La3AlBr3 (lanthanum aluminum bromide) (No. 221) by r²SCAN+rVV10 → magnetic moment 0.00 μB per formula unit